CH₄N₂S (space group P-42₁m) | HSE06+D3 | unit cell volume (16 atoms): 199.6 Å³
V₂Mo₂Si₇Ge (space group Cm) | GGA-PBEsol | unit cell volume: 314.7 Å³ | number of formula units Z: 2
CoTe (space group P6₃/mmc) | r²SCAN+SOC | unit cell volume (4 atoms): 69.01 Å³ | volume per atom: 17.25 Å³
GaBNAs (space group P-6m2) | PBE+D3(BJ) | unit cell volume: 63.06 Å³ | number of atoms in the cell: 4
Fr3Pt2O4 (space group Cmcm) | r2SCAN meta-GGA | unit cell volume: 835.6 Å³ | number of formula units Z: 4
Te₂Cl (space group C2/m) | r2SCAN meta-GGA | unit cell volume: 412.8 Å³ | number of formula units Z: 4
AlCu (space group P4/mmm) | DFT-LDA | unit cell volume (Z = 1): 25.27 Å³
TiMnIrSn (space group F-43m) | GGA-PBEsol | unit cell volume: 233.8 Å³ | number of formula units Z: 4
SrZr₄N₅ (space group R-3m) | GGA-PBEsol | unit cell volume (hexagonal axes, Z = 3): 380.4 Å³
SrMg₅As₄ (space group P-3m1) | r2SCAN meta-GGA | unit cell volume (10 atoms): 230.2 Å³
Sc₃Ru₂IrAl₃ (space group P-62m) | PET-OMat-S (machine-learned potential) | unit cell volume (9 atoms): 154.6 Å³
anti-K2NiF4-type Ba₄Bi₂O | GGA-PBE | unit cell volume: 531.6 Å³ | number of formula units Z: 2